Q: What does r²SCAN+rVV10 give for Mg3Si2O5(OH)4 (P31m, No. 157) (300 K)?
A: The isochoric heat capacity is 2.55 MJ/(m³ K).

Task: estimate the r²SCAN+U result for Sm2Co(SO4)2(TeO3)2 (P-1) (at 300 K).
Answer: isochoric heat capacity 2.08 MJ/(m³ K) and cubic forces at classical thermal displacements percent of harmonic 14

Task: estimate the DFT (r2SCAN) result for ordered Ba1.5Sr0.5ZnWO6 (R3m, No. 160) (300 K).
Answer: isochoric heat capacity 2.56 MJ/(m³ K) and cubic forces at classical thermal displacements percent of harmonic 16

Q: What does DFT (r2SCAN) give for α-copper pyrovanadate (300 K)?
A: The isochoric heat capacity is 2.41 MJ/(m³ K).